Simulation summary

r2SCAN meta-GGA run on Cu₂AsPS₂ in P3₁ finished: mean atomic volume = 18.1 Å³ per atom
r2SCAN meta-GGA run on Ga₂₆VN₂₇ (100) surface in Fm-3m finished: surface ionization potential (IP) = 4.00 eV
HSE06 hybrid DFT run on BeP2 in C2/c, Se on P's site, site 8f at 0.17 0.06 0.92 (remark: further charges may be stable) finished: trap level Et − Ev (+1/0) = 1.12 eV, trap depth Ec − Et (+1/0) = 0.43 eV
r²SCAN+D3(BJ) run on C7H9NO2Se in P1, on the lattice of C7H9NO2S finished: theoretical lowest direct bandgap = 4.335 eV
r²SCAN+U and HSE06 run on BiFe2ScO6 in R3 finished: elastic tensor component C11 = 294 GPa, elastic tensor component C12 = 148 GPa, elastic tensor component C13 = 98.0 GPa, elastic tensor component C33 = 208 GPa, elastic tensor component C44 = 67.4 GPa, elastic tensor component C14 = 7.9 GPa
r²SCAN+U+rVV10 run on CsYMnI₆ in P312 finished: hole effective mass in the ab plane = 2.8 m0, c-axis hole effective mass = 19 m0
r²SCAN+rVV10 run on Hf₃Te₂(001)/4H SiC(11-20) finished: shortest interatomic distance across the interface = 2.82 Å, interface dipole (ID) = -1.32 eV
r2SCAN meta-GGA run on Li₆CdIn in Amm2 finished: average atomic basin volume of lithium from Bader analysis = 4.2 Å³, average atomic basin volume of cadmium from Bader analysis = 58.1 Å³, average atomic basin volume of indium from Bader analysis = 62.3 Å³
HSE06 hybrid DFT run on BaCdO₂ in P4/nmm, on the lattice of BaZnO2 finished: theoretical lowest direct bandgap = 3.822 eV, median photon energy hν for optical transitions = 9.619 eV
GGA-PBEsol run on CaPd₄Ga₂Al (10-10) surface in R-3m, 6.2 Å film finished: E_vac − EF = 4.00 eV
HSE06 hybrid DFT run on WCu₂In in P4/mmm, on the lattice of WIr2In finished: theoretical energy gap = 0.00 eV
EAM (force field) run on Co₈Ni₂Pt in C2/m finished: mean atomic volume = 11.3 Å³ per atom